{"compound": "A15 Nb3Al", "space_group": "Pm-3n", "method": "r²SCAN", "unit cell volume [Å³]": 139.0, "number of atoms in the cell": 8, "volume per atom [Å³]": 17.37}